Calculated properties

melt-quenched amorphous Zr-Ti-Hf-O (cation ratio Zr:Ti:Hf = 51:39:10) by r²SCAN+rVV10 (remark: a learned potential made the glass) -> phonon contribution to the entropy at 300 K 2.16 k_B per atom, zero-point energy (ZPE) 71.3 meV per atom
amorphous LaTiOx (La:Ti = 59:41) by r²SCAN+rVV10 (remark: a learned potential made the glass) -> phonon contribution to the entropy at 300 K 2.68 k_B per atom, zero-point energy (ZPE) 61.1 meV per atom
amorphous Ge–Te–S (19 at.% Ge, 44 at.% Te and 37 at.% S) by r²SCAN+rVV10 (remark: a learned potential made the glass; the alloy has partly unmixed) -> phonon contribution to the entropy at 300 K 4.83 k_B per atom, zero-point energy (ZPE) 30.7 meV per atom
amorphous Ga18As6Te76 by r²SCAN+rVV10 (remark: a learned potential made the glass) -> phonon contribution to the entropy at 300 K 5.74 k_B per atom, zero-point energy (ZPE) 19.6 meV per atom
amorphous Al83Lu12Si5 oxide by r²SCAN+rVV10 (remark: a learned potential made the glass) -> phonon contribution to the entropy at 300 K 1.73 k_B per atom, zero-point energy (ZPE) 88.2 meV per atom
amorphous Hf40Y28Ta27La5 oxide by r²SCAN+rVV10 (remark: a learned potential made the glass) -> phonon contribution to the entropy at 300 K 2.51 k_B per atom, zero-point energy (ZPE) 66.2 meV per atom
amorphous Hf57La43 oxynitride with 28% N by r²SCAN+rVV10 (remark: a learned potential made the glass) -> phonon contribution to the entropy at 300 K 2.83 k_B per atom, zero-point energy (ZPE) 59.1 meV per atom
amorphous LuZrTaOx (Lu:Zr:Ta = 48:45:7) by r²SCAN+rVV10 (remark: a learned potential made the glass) -> phonon contribution to the entropy at 300 K 2.56 k_B per atom, zero-point energy (ZPE) 63.6 meV per atom
amorphous TiO2 by r²SCAN+rVV10 (remark: a learned potential made the glass) -> phonon contribution to the entropy at 300 K 2.02 k_B per atom, zero-point energy (ZPE) 74.8 meV per atom
amorphous W–Si (68 at.% W and 32 at.% Si) by DFT (r2SCAN) (remark: a learned potential made the glass) -> phonon contribution to the entropy at 300 K 3.81 k_B per atom, zero-point energy (ZPE) 37.7 meV per atom
amorphous TaHfZrOx (Ta:Hf:Zr = 54:25:21) by r²SCAN+rVV10 (remark: a learned potential made the glass) -> phonon contribution to the entropy at 300 K 2.42 k_B per atom, zero-point energy (ZPE) 70.3 meV per atom
amorphous Zr73Ta20Fe7 by DFT (r2SCAN) (remark: a learned potential made the glass; some cells are partly ordered) -> phonon contribution to the entropy at 300 K 4.90 k_B per atom, zero-point energy (ZPE) 23.3 meV per atom
amorphous SiAlNaBOx (Si:Al:Na:B = 52:20:16:12) by r²SCAN+rVV10 (remark: a learned potential made the glass) -> phonon contribution to the entropy at 300 K 1.88 k_B per atom, zero-point energy (ZPE) 99.3 meV per atom
amorphous W–Ta–B–N (53 at.% W, 5 at.% Ta, 37 at.% B and 5 at.% N) by DFT (r2SCAN) (remark: a learned potential made the glass) -> phonon contribution to the entropy at 300 K 2.98 k_B per atom, zero-point energy (ZPE) 58.4 meV per atom
amorphous Sn–Se (7 at.% Sn and 93 at.% Se) by r²SCAN+rVV10 (remark: a learned potential made the glass) -> phonon contribution to the entropy at 300 K 5.41 k_B per atom, zero-point energy (ZPE) 23.8 meV per atom
amorphous Ge–Se–S (10 at.% Ge, 76 at.% Se and 14 at.% S) by r²SCAN+rVV10 (remark: a learned potential made the glass) -> phonon contribution to the entropy at 300 K 5.00 k_B per atom, zero-point energy (ZPE) 28.2 meV per atom
amorphous LaTiOx (La:Ti = 74:26) by r²SCAN+rVV10 (remark: a learned potential made the glass) -> phonon contribution to the entropy at 300 K 2.90 k_B per atom, zero-point energy (ZPE) 56.1 meV per atom
amorphous W–Y–Zr–Al (51 at.% W, 20 at.% Y, 17 at.% Zr and 12 at.% Al) by DFT (r2SCAN) (remark: a learned potential made the glass) -> phonon contribution to the entropy at 300 K 4.52 k_B per atom, zero-point energy (ZPE) 27.3 meV per atom
amorphous Ge–Si–Sb–S (50 at.% Ge, 11 at.% Si, 9 at.% Sb and 30 at.% S) by r²SCAN+rVV10 (remark: a learned potential made the glass) -> phonon contribution to the entropy at 300 K 3.90 k_B per atom, zero-point energy (ZPE) 38.1 meV per atom
amorphous Si0.586C0.241N0.172:H (13 at.% H, density 2.253 g/cm³) by r²SCAN+rVV10 (remark: a learned potential made the glass) -> phonon contribution to the entropy at 300 K 1.41 k_B per atom, zero-point energy (ZPE) 110 meV per atom
amorphous Si0.224C0.645N0.132:H (24 at.% H, density 1.893 g/cm³) by r²SCAN+rVV10 (remark: a learned potential made the glass) -> phonon contribution to the entropy at 300 K 1.008 k_B per atom, zero-point energy (ZPE) 170 meV per atom
amorphous Zr–Ca–Hf–Cu (41 at.% Zr, 27 at.% Ca, 23 at.% Hf and 9 at.% Cu) by DFT (r2SCAN) (remark: a learned potential made the glass; the alloy has partly unmixed) -> phonon contribution to the entropy at 300 K 5.02 k_B per atom, zero-point energy (ZPE) 22.6 meV per atom
amorphous ZnHfMgOx (Zn:Hf:Mg = 50:25:25) by r²SCAN+rVV10 (remark: a learned potential made the glass) -> phonon contribution to the entropy at 300 K 2.56 k_B per atom, zero-point energy (ZPE) 63.2 meV per atom
amorphous ZrHfLaOx (Zr:Hf:La = 52:25:23) by r²SCAN+rVV10 (remark: a learned potential made the glass) -> phonon contribution to the entropy at 300 K 2.50 k_B per atom, zero-point energy (ZPE) 63.9 meV per atom
amorphous Co55Fe25B10Ti10 by DFT (r2SCAN) (remark: a learned potential made the glass) -> phonon contribution to the entropy at 300 K 3.32 k_B per atom, zero-point energy (ZPE) 42.1 meV per atom
amorphous Ti56Co44 by DFT (r2SCAN) (remark: a learned potential made the glass) -> phonon contribution to the entropy at 300 K 3.73 k_B per atom, zero-point energy (ZPE) 34.5 meV per atom
amorphous In61Ga39 oxide by r²SCAN+rVV10 (remark: a learned potential made the glass) -> phonon contribution to the entropy at 300 K 2.56 k_B per atom, zero-point energy (ZPE) 64.1 meV per atom
amorphous Ta–Hf–N (60 at.% Ta, 35 at.% Hf and 5 at.% N) by DFT (r2SCAN) (remark: a learned potential made the glass; some cells are partly ordered) -> phonon contribution to the entropy at 300 K 4.88 k_B per atom, zero-point energy (ZPE) 25.2 meV per atom
amorphous silicon germanium aluminum oxide (Ge/(Si+Ge+Al) = 0.12, Al/(Si+Ge+Al) = 0.1) by r²SCAN+rVV10 (remark: a learned potential made the glass) -> phonon contribution to the entropy at 300 K 1.77 k_B per atom, zero-point energy (ZPE) 101 meV per atom
amorphous TaWOx (Ta:W = 72:28) by r²SCAN+rVV10 (remark: a learned potential made the glass) -> phonon contribution to the entropy at 300 K 2.48 k_B per atom, zero-point energy (ZPE) 72.9 meV per atom
amorphous LaScTiZrOx (La:Sc:Ti:Zr = 35:26:23:16) by r²SCAN+rVV10 (remark: a learned potential made the glass) -> phonon contribution to the entropy at 300 K 2.47 k_B per atom, zero-point energy (ZPE) 64.1 meV per atom
amorphous Si-Al-Ca-O-N (cation ratio Si:Al:Ca = 64:27:9, N/(N+O) = 0.23) by r²SCAN+rVV10 (remark: a learned potential made the glass) -> phonon contribution to the entropy at 300 K 1.62 k_B per atom, zero-point energy (ZPE) 99.5 meV per atom